Computed values

## As₂CsOTi₂ (space group #38)
r2SCAN results
cell volume V (Z = 2): 285.5 Å³

## C₁₇H₁₄ClN₃O₄S (space group #2)
r2SCAN+rVV10 results
unit cell volume (80 atoms): 829.6 Å³
volume per atom: 10.37 Å³

## Co₂NiPd (space group #25)
PET-OMat-S (machine-learned potential) results
cell volume V: 48.39 Å³
number of formula units Z: 1
volume per atom: 12.10 Å³

## CuKMnSe₃ (space group #11)
r2SCAN results
volume of the unit cell (12 atoms): 279.7 Å³

## BCuSTe (space group #24)
HSE06 results
volume of the unit cell: 283.3 Å³
number of formula units Z: 4

## Mo₃N₆Nb₂Zr (space group #156)
PBEsol results
unit cell volume (Z = 1): 126.4 Å³

## AsBaO₆Sb (space group #149)
TPSS results
unit cell volume: 135.2 Å³
number of formula units Z: 1

## Au₅Pd₃Sn₈ (space group #164)
PET-MAD-S 1.6 (machine-learned potential) results
conventional cell volume (16 atoms): 348.4 Å³
volume per atom: 21.77 Å³

## LuNi₃P₄Ru₃ (space group #6)
PBEsol results
volume of the unit cell: 140.1 Å³
number of atoms in the cell: 11

## Ga2Al3As5 (space group R3m)
LDA results
unit cell volume (hexagonal axes, 30 atoms): 670.0 Å³
volume per atom: 22.33 Å³

## Co₆FeNi₆Ru (space group #38)
PBEsol results
unit cell volume: 297.9 Å³
number of formula units Z: 2
volume per atom: 10.64 Å³

## Hg₄STe₃ (space group #115)
r2SCAN+rVV10 results
cell volume V (8 atoms): 258.3 Å³

## As₂Mg₂Y (space group #164)
PBEsol results
volume of the unit cell (Z = 1): 109.1 Å³

## Mo₃S₄Se₂ (space group #156)
rVV10 results
volume of the conventional unit cell: 173.7 Å³
number of atoms in the cell: 9

## BMn (space group #141)
optPBE-vdW results
conventional cell volume: 134.0 Å³
number of atoms in the cell: 16
volume per atom: 8.377 Å³

## Na₃SbSm₂Te₆ (space group #12)
r2SCAN+rVV10 results
cell volume (24 atoms): 763.7 Å³
volume per atom: 31.82 Å³

## MgPbSeTe (space group #160)
LDA results
unit cell volume (hexagonal axes, 12 atoms): 319.7 Å³

## HfN₃Ta₂ (space group #10)
PBE results
unit-cell volume: 132.7 Å³
number of atoms in the cell: 12

## CuLiS (space group #131)
PET-OMat-S (machine-learned potential) results
unit cell volume: 86.54 Å³
number of formula units Z: 2
volume per atom: 14.42 Å³

## Al₅NP₄ (space group #82)
r2SCAN results
cell volume V: 357.8 Å³
number of formula units Z: 2

## NiFeO(PO4) (space group Pnma)
r2SCAN+U results
unit cell volume (32 atoms): 346.2 Å³

## half-Heusler GeNiTi (space group #216)
SCAN results
cell volume V (Z = 4): 174.9 Å³
volume per atom: 14.58 Å³

## α-CTa₂
r2SCAN+rVV10 results
unit-cell volume: 41.13 Å³
number of formula units Z: 1

## NaO₃TeTl (space group #144)
r2SCAN+rVV10 results
cell volume V: 316.6 Å³
number of formula units Z: 3

## Ag₃AsCa₃P₂ (space group #143)
PET-OMat-S (machine-learned potential) results
unit cell volume (Z = 2): 373.6 Å³
volume per atom: 20.75 Å³

## AlCo₆P₄ (space group #187)
PET-OMat-S (machine-learned potential) results
unit cell volume: 123.4 Å³
number of atoms in the cell: 11

## Sr5Cu2F12 (space group C222)
r2SCAN+rVV10 results
volume of the unit cell: 576.5 Å³
number of formula units Z: 2

## B2 YIr (space group Pm-3m)
PET-OMat (a learned potential that was trained on PBE), at its own relaxed structure and not DFT's results
volume of the conventional unit cell: 40.34 Å³
number of atoms in the cell: 2
volume per atom: 20.17 Å³

## Ag₆Sr₅Te₂ (space group #164)
r2SCAN+rVV10 results
unit cell volume (Z = 1): 387.5 Å³

## O₆SrTeZr (space group #149)
OFR2 results
volume of the conventional unit cell: 132.9 Å³
number of formula units Z: 1
volume per atom: 14.76 Å³

## CaCu₂P₂ (space group #139)
r2SCAN+rVV10 results
unit cell volume (10 atoms): 153.6 Å³

## AsGa (space group #12)
HSE06 results
unit cell volume: 186.4 Å³
number of atoms in the cell: 8
volume per atom: 23.30 Å³